Q: What does AMSET without the carriers' screening of phonons (r²SCAN's bands fitted to HSE06's, with spin-orbit coupling) give for cubic perovskite BaH₃Li (temperature: 900, bands: hse06, carriers: holes, doping: 19)?
A: The S (AMSET, p = 10¹⁹ cm⁻³, T = 900 K) is 366 uV/K, the (S²σ)_max for hole doping (AMSET, T = 900 K) is 8.3 μW/(cm K²), the peak thermoelectric power factor (PF) for holes along the most favorable axis calculated with AMSET at 900 K is 8.3 μW/(cm K²), the ratio of the maximum p-type power factor along the best axis to the worst-axis power factor at the same carrier concentration (AMSET, 900 K) is 1.0 and the figure of merit zT at 900 K and optimal hole doping, using an assumed value of κl is 0.56.